DFT results

Ti2PdPtCu2Ga2 (P-4m2)
functional: r²SCAN
3d-projected electron count per Ti site in the occupied bands: 2.9
Ti 3d-band center vs. EF (occupied states): -2.24 eV
4d-projected electron count per Pd site in the occupied bands: 9.2
Pd 4d-band center vs. EF (occupied states): -4.05 eV
5d-projected electron count per Pt site in the occupied bands: 8.9
Pt 5d-band center vs. EF (occupied states): -4.25 eV

Ba2CaCu4O8 (Cmmm)
functional: r²SCAN
5p-projected electron count per Ba site in the occupied bands: 5.9
Ba 5p-band center vs. EF (occupied states): -10.88 eV
3d-projected electron count per Cu site in the occupied bands: 9.2
Cu 3d-band center vs. EF (occupied states): -2.90 eV
2p-projected electron count per O site in the occupied bands: 5.2
O 2p-band center vs. EF (occupied states): -2.77 eV

Sb4Te3 (R-3m)
functional: r2SCAN+rVV10
5s-projected electron count per Sb site in the occupied bands: 1.9
Sb 5s-band center vs. EF (occupied states): -9.44 eV
5p-projected electron count per Sb site in the occupied bands: 3.0
Sb 5p-band center vs. EF (occupied states): -3.83 eV
5s-projected electron count per Te site in the occupied bands: 1.9
Te 5s-band center vs. EF (occupied states): -11.74 eV

C14H8Br2N2O2Re (P-1)
functional: r2SCAN+rVV10
2p-projected electron count per N site in the occupied bands: 3.3
N 2p-band center vs. VBM (occupied states): -5.82 eV
1s-projected electron count per H site in the occupied bands: 0.6
H 1s-band center vs. VBM (occupied states): -6.73 eV
5d-projected electron count per Re site in the occupied bands: 5.6
Re 5d-band center vs. VBM (occupied states): -2.82 eV

Cd2I3Br (Pmm2)
functional: r2SCAN+rVV10
4d-projected electron count per Cd site in the occupied bands: 10
Cd 4d-band center vs. VBM (occupied states): -7.84 eV
5p-projected electron count per I site in the occupied bands: 5.5
I 5p-band center vs. VBM (occupied states): -1.49 eV
4p-projected electron count per Br site in the occupied bands: 5.6
Br 4p-band center vs. VBM (occupied states): -2.11 eV

MgMnSbO6 (P-31c)
functional: r2SCAN+U
2p-projected electron count per O site in the occupied bands: 5.0
O 2p-band center vs. EF (occupied states): -2.72 eV

SrAlCr2O8 (Cm)
functional: r2SCAN+U
3p-projected electron count per Al site in the occupied bands: 0.6
Al 3p-band center vs. EF (occupied states): -6.71 eV
3d-projected electron count per Cr site in the occupied bands: 3.9
Cr 3d-band center vs. EF (occupied states): -5.78 eV
2p-projected electron count per O site in the occupied bands: 4.8
O 2p-band center vs. EF (occupied states): -4.60 eV

Ba2InRuO6 (P-3m1)
functional: r²SCAN
5p-projected electron count per Ba site in the occupied bands: 5.9
Ba 5p-band center vs. VBM (occupied states): -11.30 eV
5s-projected electron count per In site in the occupied bands: 0.5
In 5s-band center vs. VBM (occupied states): -6.08 eV
5p-projected electron count per In site in the occupied bands: 0.7
In 5p-band center vs. VBM (occupied states): -4.17 eV

KCuP3O9 (P1)
functional: r2SCAN+U
2p-projected electron count per O site in the occupied bands: 5.0
O 2p-band center vs. VBM (occupied states): -3.46 eV

Ba3B2Se6 (C2/m)
functional: r2SCAN+rVV10
5p-projected electron count per Ba site in the occupied bands: 6.0
Ba 5p-band center vs. VBM (occupied states): -12.85 eV
2p-projected electron count per B site in the occupied bands: 2.3
4p-projected electron count per Se site in the occupied bands: 4.8
Se 4p-band center vs. VBM (occupied states): -2.17 eV

HfAs8O18 (C2/c)
functional: r²SCAN
2p-projected electron count per O site in the occupied bands: 4.9
O 2p-band center vs. VBM (occupied states): -3.04 eV

Ca2Ag2In3 (C2/m)
functional: r²SCAN
4d-projected electron count per Ag site in the occupied bands: 9.8
Ag 4d-band center vs. EF (occupied states): -5.34 eV
5s-projected electron count per In site in the occupied bands: 1.3
In 5s-band center vs. EF (occupied states): -5.64 eV
5p-projected electron count per In site in the occupied bands: 2.7
In 5p-band center vs. EF (occupied states): -2.54 eV

TlPbUCl6 (P-31c)
functional: r2SCAN+U
6d-projected electron count per U site in the occupied bands: 1.6
5f-projected electron count per U site in the occupied bands: 3.2
U 5f-band center vs. VBM (occupied states): -0.12 eV
3p-projected electron count per Cl site in the occupied bands: 5.4
Cl 3p-band center vs. VBM (occupied states): -4.10 eV

Sr2LaSe3 (C2/m)
functional: r2SCAN+rVV10
5d-projected electron count per La site in the occupied bands: 2.1
4f-projected electron count per La site in the occupied bands: 0.2
La 4f-band center vs. EF (occupied states): -3.14 eV
4p-projected electron count per Se site in the occupied bands: 5.0
Se 4p-band center vs. EF (occupied states): -4.23 eV

C3H12N12O3 (P-1)
functional: r2SCAN+rVV10
2p-projected electron count per C site in the occupied bands: 2.2
C 2p-band center vs. VBM (occupied states): -5.60 eV
1s-projected electron count per H site in the occupied bands: 0.5
H 1s-band center vs. VBM (occupied states): -6.28 eV
2p-projected electron count per O site in the occupied bands: 4.3
O 2p-band center vs. VBM (occupied states): -3.45 eV

TlNiP3O9 (R3)
functional: r2SCAN+U
6s-projected electron count per Tl site in the occupied bands: 2.0
Tl 6s-band center vs. VBM (occupied states): -1.70 eV
6p-projected electron count per Tl site in the occupied bands: 0.4
Tl 6p-band center vs. VBM (occupied states): -3.53 eV
3d-projected electron count per Ni site in the occupied bands: 8.2
Ni 3d-band center vs. VBM (occupied states): -1.75 eV

Ni7Sn3 (C2/m)
functional: r²SCAN
3d-projected electron count per Ni site in the occupied bands: 8.9
Ni 3d-band center vs. EF (occupied states): -1.88 eV
5s-projected electron count per Sn site in the occupied bands: 1.4
Sn 5s-band center vs. EF (occupied states): -8.62 eV
5p-projected electron count per Sn site in the occupied bands: 3.0
Sn 5p-band center vs. EF (occupied states): -4.51 eV

U(PO4)F2 (Pmmn)
functional: r2SCAN+rVV10
2p-projected electron count per O site in the occupied bands: 4.8
O 2p-band center vs. VBM (occupied states): -3.95 eV
2p-projected electron count per F site in the occupied bands: 5.3
F 2p-band center vs. VBM (occupied states): -4.15 eV

Hg2TeO5 (Pna2_1)
functional: r²SCAN
5d-projected electron count per Hg site in the occupied bands: 9.8
Hg 5d-band center vs. VBM (occupied states): -4.94 eV
5s-projected electron count per Te site in the occupied bands: 0.7
Te 5s-band center vs. VBM (occupied states): -9.85 eV
5p-projected electron count per Te site in the occupied bands: 1.3
Te 5p-band center vs. VBM (occupied states): -5.55 eV

LaNi2Cu3 (P6/mmm)
functional: r²SCAN
5d-projected electron count per La site in the occupied bands: 2.5
La 5d-band center vs. EF (occupied states): -2.94 eV
4f-projected electron count per La site in the occupied bands: 0.2
La 4f-band center vs. EF (occupied states): -2.02 eV
3d-projected electron count per Ni site in the occupied bands: 8.9
Ni 3d-band center vs. EF (occupied states): -1.58 eV

Cs2LiSrBr5 (Cmc2_1)
functional: r2SCAN+rVV10
5p-projected electron count per Cs site in the occupied bands: 6.0
Cs 5p-band center vs. VBM (occupied states): -6.29 eV
4p-projected electron count per Br site in the occupied bands: 5.8
Br 4p-band center vs. VBM (occupied states): -0.96 eV

LaCoGe2 (Cmmm)
functional: r²SCAN
5d-projected electron count per La site in the occupied bands: 2.2
La 5d-band center vs. EF (occupied states): -2.68 eV
4f-projected electron count per La site in the occupied bands: 0.2
La 4f-band center vs. EF (occupied states): -1.65 eV
3d-projected electron count per Co site in the occupied bands: 7.9
Co 3d-band center vs. EF (occupied states): -1.83 eV

Cu3MgTe4 (P-43m)
functional: r²SCAN
3d-projected electron count per Cu site in the occupied bands: 9.7
Cu 3d-band center vs. EF (occupied states): -2.63 eV
5s-projected electron count per Te site in the occupied bands: 1.9
Te 5s-band center vs. EF (occupied states): -11.09 eV
5p-projected electron count per Te site in the occupied bands: 4.6
Te 5p-band center vs. EF (occupied states): -2.57 eV

Ba3Mn2PuO9 (P-3m1)
functional: r2SCAN+U
5p-projected electron count per Ba site in the occupied bands: 5.9
Ba 5p-band center vs. EF (occupied states): -11.13 eV
3d-projected electron count per Mn site in the occupied bands: 4.8
Mn 3d-band center vs. EF (occupied states): -4.31 eV
6d-projected electron count per Pu site in the occupied bands: 1.7
Pu 6d-band center vs. EF (occupied states): -4.12 eV